First-principles data

DFT-LDA predicts that aurostibite (AuSb₂) (pressurized to 4 GPa) has a theoretical band gap of 0.0 eV. Experiment gives AuSb2 (Pa-3) at ambient pressure a band gap of 0 eV (a metal, no gap).
DFT (PBE) gives Mn₂Gd₂Cl (R3̄m) a highest magnetic moment on any atom of 7.10 μ_B, a μ_0M of 1.41 T and a magnitude of the spin polarisation P at the Fermi energy of 20 %.
r2SCAN meta-GGA gives Au2InSb (P21/m) an average volume per atom of 22 Å3/atom.
r2SCAN+U predicts that NiLi₃O₄ (P4₁2₁2) has a total magnetic moment per atom of 0.1 μ_B/atom.
PET-OMat-S (machine-learned potential) gives V₂Ti₄ZrN₇ (R3m) (biaxially strained by +1% in the (0001) plane) an average volume per atom of 10 Å3/atom.
DFT (PBEsol) predicts that Ru₃TaC (310) (Pm3̄m) has a work function φ of 4.6 eV.
r2SCAN meta-GGA gives CoAuAl2 (Fm-3m) a stiffness matrix element C44 of 83.03 GPa, an isotropically averaged Drude plasma energy of 5.992 eV, a direction-averaged resistivity scaling figure of merit (ρ_0λ) of 8.242 10⁻¹⁶ Ω m² and a polycrystalline Poisson's ratio ν (Hill average) of 0.420.
DFT (PBE) predicts that antifluorite Rb₂S (-3% biaxial strain parallel to (001), zero out-of-plane strain) has a static dielectric constant ε_0 of 6.
r2SCAN+U gives CoLiF₄ (Pnc2) a theoretical band gap of 2.7 eV.
DFT (PBE) gives Si₂GeSn (112̄0) (P3m1) (4.0 Å thick hydrogen-passivated film) a surface electron affinity χ of 2.9 eV.
r2SCAN meta-GGA gives WVNaO₆ (R3) a total magnetic moment per atom of 0.0 μ_B/atom.
SCAN predicts that wurtzite GaN has a theoretical band gap of 2.2 eV. Experimentally, it has a band gap of 3.4 eV (bulk).